{"formula": "Ba3Ta2Se9", "sg": "P21/c", "xc": "r2SCAN+D4", "formation enthalpy [eV atom⁻¹]": -1.5}